Simulation summary

formula, symmetry, system, theory, electronic heat capacity coefficient γ [mJ/(mol K²)]
cubic Ti8V3CrIr4, "Pm-3m, #221", -, PBEsol+DMFT, 114.50
Ti3N, P6322, -, PBEsol+DMFT, 4.176
B19 TiPt, -, "ε_[010] = +4.5%, uniaxial", PBEsol+DMFT, 7.398
trigonal SnPdTe3Se, "P3m1, #156", -, PBEsol+DMFT, 5.634
Ru2IrO6, P-3m1, +0.8% biaxial strain in the (0001) plane, PBEsol+DMFT, 9.702
tetragonal SrLaRh2N2, "P-4m2, #115", -, PBEsol+DMFT, 5.448
tetragonal ScPtPdZn, "I-4m2, #119", "(100) face, film thickness 8.2 Å", PBEsol+DMFT, 4.172
orthorhombic MoIr, "Cmmm, #65", -, PBEsol+DMFT, 4.100